At the r²SCAN level, Zn2Al2S5 [P21] shows a one-dimensional r.m.s. amplitude of vibration of zinc atoms at 0 K of 0.048 Å, a one-dimensional r.m.s. amplitude of vibration of aluminum atoms at 0 K of 0.052 Å and a one-dimensional r.m.s. amplitude of vibration of sulfur atoms at 0 K of 0.052 Å.
At the r²SCAN level, the (011) surface of MgRh6Al5 [Immm] (ending in half a plane of Mg over Rh) shows a work function Φ of 3.87 eV.
According to r²SCAN, La2O(CN2)2 [C2/c] has an O rms displacement from equilibrium along a, ⟨u_a²⟩^(1/2), at 298 K of 0.089 Å, an rms displacement u_rms of O along [010] at T = 298 K of 0.091 Å, a square root of the c-axis mean-square displacement (MSD) of O at 298 K of 0.088 Å, a N rms displacement from equilibrium along a, ⟨u_a²⟩^(1/2), at 298 K of 0.101 Å, an rms displacement u_rms of N along [010] at T = 298 K of 0.103 Å and a square root of the c-axis mean-square displacement (MSD) of N at 298 K of 0.110 Å.
According to PET-OMat-S (machine-learned potential), SmNi2P2 [Fmmm] has a formation energy from the elements of -1.02 eV atom⁻¹.
At the HSE level, H at an interstitial site in a-Si0.3636N0.1818O0.4545 (remark: this method failed its lab check in oxides; a learned potential made the glass; HSE06 spreads holes too much in silica) shows a σ of ε(+1/-1) − E_VBM over sites of 0.71 eV.
According to r2SCAN+rVV10, NbPtTe5 [Cmcm] has a formation energy from the elements of -0.44 eV atom⁻¹.
At the r2SCAN and r2SCAN+rVV10 level, Cd4SeS3 [R3m] shows a maximum Pockels coefficient r_max of 3.90 pm/V, a maximum electro-optic figure of merit n³r of 53.5 pm/V and a max. EO figure of merit n³r/εr (εr parallel to the field) of 5.84 pm/V.
According to r²SCAN, B13Co56Si16Zr15 metallic glass (remark: a learned potential made the glass) has a constant-volume specific heat (harmonic approximation, 100 K) of 0.215 kJ/(kg K), a constant-volume specific heat (harmonic approximation, 150 K) of 0.303 kJ/(kg K), a constant-volume specific heat (harmonic approximation, 200 K) of 0.356 kJ/(kg K), a constant-volume specific heat (harmonic approximation, 250 K) of 0.389 kJ/(kg K), a constant-volume specific heat (harmonic approximation, 300 K) of 0.411 kJ/(kg K) and a constant-volume specific heat (harmonic approximation, 400 K) of 0.436 kJ/(kg K).
At the r²SCAN level, Cu2ZnPbSe4 [I-4] (external pressure of 2 GPa) shows a lowest zone-center optical phonon frequency (negative if imaginary) of 55.20 1/cm.
According to r2SCAN+rVV10, MgGeF6·6H2O [P21/c] has an electron effective mass along a direction 9° from [101] of 0.62 mₑ, an electron mass parallel to the b-axis of 0.65 mₑ and an electron effective mass at 22° from the a axis of 0.67 mₑ.
At the r²SCAN level, Ca12PtZn6 [Im-3] shows a Ca-site Vzz of 1.41 ×10²¹ V/m², a ηQ(Ca) of 0.40, a magnitude of e²qQ/h at the Ca site of 1.39 MHz, a highest Ca NQR frequency of 0.293 MHz, a Pt-site Vzz of 0.00 ×10²¹ V/m² and a Zn-site Vzz of 3.40 ×10²¹ V/m².
At the r2SCAN+U level, ZnMn2SnO6 [R3] shows a C15 of -5.2 GPa.
At the GGA-PBEsol level, La3IrPd2Sn3 [P-62m] shows a bulk elastic modulus of 101 GPa.
At the r2SCAN+rVV10 level, SnIrS4 [C2/m] shows a saturation magnetization of 0.026 T and a spin polarisation at the Fermi level of -2 %.
At the r²SCAN level, α-RbN3 shows a square root of the c-axis mean-square displacement (MSD) of Rb at 298 K of 0.146 Å, a 298 K rms displacement ⟨u_⊥c²⟩^(1/2) of rubidium atoms of 0.157 Å, a square root of the c-axis mean-square displacement (MSD) of N at 298 K of 0.194 Å and a 298 K rms displacement ⟨u_⊥c²⟩^(1/2) of nitrogen atoms of 0.153 Å.
According to r²SCAN, NbRuGe [P-6m2] has a formation energy from the elements of -0.41 eV atom⁻¹.
According to r²SCAN, PdPt2Zn8 [Immm] has a width of the photon-energy range with hyperbolic dispersion of 0.00 eV and an interband ε2 averaged over 800–2500 nm of 37.
According to r²SCAN, CrRu6Ga5 [Cmmm] has an average Bader volume of Cr of 9.6 Å3, an average Bader volume of Ru of 16.3 Å3 and an average Bader volume of Ga of 10.9 Å3.
According to r²SCAN, Ca2Ag3AuAl4 [P-4m2] has a 450 nm reflectance of 64 %, a 550 nm reflectance of 70 %, a 633 nm reflectance of 70 % and a 650 nm reflectance of 69 %.
According to r2SCAN+rVV10, the lead (111)/tetragonal zirconia-structured zirconia (101) interface (remark: this method failed a lab check: a work of adhesion's change between two substrates) has a W_sep of 0.43 J m⁻², an adhesion work (no more than twice the surface energy of the metal) of 0.43 J m⁻² and a contact angle θ of 94 °.
According to r2SCAN shifted to the HSE06 gap, La2Be2SiO7 [P-421m] has an ordinary refractive index at 589 nm of 1.86 and an index of refraction along c at a wavelength of 589 nm of 1.83.
According to r2SCAN+U, AgNi(SO4)2 [C2/m] has a V/N of 12.0 A^3/atom.
At the r²SCAN level, a (001)-oriented Au2InSn surface [Pmmn] (top layer Sn, then 2 Au) shows a work function Φ of 4.42 eV.
At the r²SCAN level, Hf2MoC3 [P-3m1] shows a Hf 5d partial density of states at the Fermi level per eV per Hf atom of 0.084, a Mo 4d partial density of states at the Fermi level per eV per Mo atom of 0.62 and a C 2p partial density of states at the Fermi level per eV per C atom of 0.14.